Simulation summary

Task: estimate the r2SCAN+U result for AlCeK$_2$Si$_4$O$_{12}$ (space group C2/c).
Answer: elastic constant C$_{46}$ 1.3 GPa

Q: What does DFT-HSE06 give for In$_3$MgBa (space group I$\bar{4}$m2) ((001) plane strained biaxially by +1%)?
A: The calculated VBM–CBM gap is 0.00 eV.

Q: What does DFT-r2SCAN give for AuAg$_3$La$_4$ (space group Pm) (remark: metallic, and in good metals electrons carry most of the heat)?
A: The Pugh's ratio B/G is 3.66, the compressional wave velocity is 3.15 km s⁻¹, the transverse elastic wave velocity v$_t$ is 1.41 km s⁻¹, the Debye velocity is 1.59 km s⁻¹, the Debye temperature is 155 K and the minimum phonon thermal conductivity is 0.36 W/(m K).

Task: estimate the r2SCAN shifted to the HSE06 gap result for Sr$_2$CdB$_2$O$_6$ (space group C2/m).
Answer: long-wavelength limit of the optical refractive index n$_∞$ 1.75, ε$_{inf}$ 3.08, 589 nm refractive index 1.77, Δn (long-wavelength limit) 0.050, birefringence at a wavelength of 589 nm 0.051 and V$_d$ 57